1. PTeAsSe2 (space group #8), two-dimensional (2D) nanosheet, 2 layers: PET-OMat-S+D3(BJ) (machine-learned potential) cleavage energy 0.55 J/m²
2. ordered InSe0.5S0.5 (space group #156), two-dimensional (2D) nanosheet, 3 layers: PET-OMat-S+D3(BJ) (machine-learned potential) cleavage energy 0.31 J/m²
3. ScSbSeTe2 (space group #160), two-dimensional (2D) nanosheet, 1 layer: PBE+D3(BJ) cleavage energy 0.60 J/m²
4. B4N3P (space group #166), two-dimensional (2D) nanosheet, 2 layers: PBE+D3(BJ) cleavage energy 0.31 J/m²